DFT results

Task: estimate the r2SCAN result for orthorhombic Cu5Ga [Cmmm] (under biaxial strain of +1% in the (001) plane).
Answer: minimum optical phonon frequency ω_min at the Γ point (imaginary modes negative) 135.1 1/cm

Task: estimate the r2SCAN result for orthorhombic ruthenium diboride [Pmmn].
Answer: minimum optical phonon frequency ω_min at the Γ point (imaginary modes negative) 138.4 1/cm

Task: estimate the PET-MAD-S 1.6+D3(BJ) (machine-learned potential) result for cubic Ba2ZnSeO6 [Fm-3m].
Answer: minimum optical phonon frequency ω_min at the Γ point (imaginary modes negative) 134.0 1/cm

Task: estimate the PBEsol result for monoclinic Sc2GeO5 [C2/c] (+2% axial strain in the [010] direction).
Answer: minimum optical phonon frequency ω_min at the Γ point (imaginary modes negative) 94.02 1/cm, mean high-frequency relative permittivity 3.994 and zero-frequency electronic refractive index (directional average) 1.998

Q: What does PBEsol give for ZrRuAuZn [Pmmm]?
A: The minimum optical phonon frequency ω_min at the Γ point (imaginary modes negative) is 106.8 1/cm, the λe-ph is 0.377 and the electron mean free path (EMFP) at room temperature is 6.918 nm.

Task: estimate the MACE-MPA-0 (machine-learned potential) result for orthorhombic YGa [Cmcm].
Answer: minimum optical phonon frequency ω_min at the Γ point (imaginary modes negative) 81.65 1/cm

Task: estimate the r2SCAN result for tetragonal BaIn2Ga2 [I4/mmm] (under biaxial strain of +2.4% in the (110) plane).
Answer: minimum optical phonon frequency ω_min at the Γ point (imaginary modes negative) 43.95 1/cm

Task: estimate the r2SCAN result for Mg7Se3Te4 [R3m].
Answer: minimum optical phonon frequency ω_min at the Γ point (imaginary modes negative) 22.50 1/cm

Q: What does r2SCAN give for monoclinic GaAl3As3Sb [Cm]?
A: The minimum optical phonon frequency ω_min at the Γ point (imaginary modes negative) is 61.40 1/cm.

Task: estimate the HSE06 result for epsilon-Ag3Sn [Pmmn] (-1.5% uniaxial strain along [010]).
Answer: minimum optical phonon frequency ω_min at the Γ point (imaginary modes negative) 61.18 1/cm

Task: estimate the r2SCAN+D4 result for trigonal K3ClBr2 [P-3m1] (under 0.5 GPa pressure).
Answer: minimum optical phonon frequency ω_min at the Γ point (imaginary modes negative) 63.78 1/cm, mean high-frequency relative permittivity 2.429, zero-frequency electronic refractive index (directional average) 1.558 and refractive index difference ne − no -0.002

Q: What does HSE06 give for cubic ScZnNiIn [F-43m]?
A: The minimum optical phonon frequency ω_min at the Γ point (imaginary modes negative) is 102.0 1/cm.

Q: What does PET-MAD-S 1.6 (machine-learned potential) give for orthorhombic Ga2BP3 [Imm2]?
A: The minimum optical phonon frequency ω_min at the Γ point (imaginary modes negative) is 114.6 1/cm, the average κL at room temperature is 46.10 W m⁻¹ K⁻¹ and the κl,avg (300 K, no isotope scattering) is 49.01 W m⁻¹ K⁻¹.

Q: What does r2SCAN give for XA-type Fe2CoSi (under biaxial strain of +0.75% in the (001) plane)?
A: The minimum optical phonon frequency ω_min at the Γ point (imaginary modes negative) is 267.1 1/cm.

Task: estimate the PET-OMat-S (machine-learned potential) result for Zr2PdAl3 [R-3m] (-1.5% uniaxial strain along [1-100]).
Answer: minimum optical phonon frequency ω_min at the Γ point (imaginary modes negative) 115.3 1/cm

Task: estimate the PBEsol result for orthorhombic V3Ir5 [Amm2].
Answer: minimum optical phonon frequency ω_min at the Γ point (imaginary modes negative) 98.08 1/cm